Computed values

SevenNet-l3i5 (machine-learned potential) run on Na2GaBO4 (I-4) finished: formation enthalpy = -2.01 eV atom⁻¹
r2SCAN+rVV10 run on Ca2LaZn2Ge2 (R-3m) finished: mean interband ε″ (800–2500 nm) = 21
r2SCAN meta-GGA run on o-HfO2 (Pca2_1), complex of a missing O atom and a Zr-on-Hf substitution (v_O–Zr_Hf) finished: transition level ε(+2/+1) measured from the VBM = 2.89 eV, transition level ε(+1/0) measured from the VBM = 3.07 eV, transition level ε(0/-1) measured from the VBM = 4.37 eV, transition level ε(-1/-2) measured from the VBM = 4.61 eV
r2SCAN+rVV10 run on MgTeMoO6 (P2_12_12), freestanding sheet, 2 ML finished: me* = 1.15 m_0